Computed values

Task: estimate the PBEsol+D3(BJ) result for Al₂AsGaP₂ (P3m1, no. 156).
Answer: unit cell volume 124.9 Å³ and number of formula units Z 1

Q: What does PET-OMat-S (machine-learned potential) give for Ag₂CuIn₂ (C2/m, no. 12)?
A: The unit cell volume (Z = 2) is 188.8 Å³.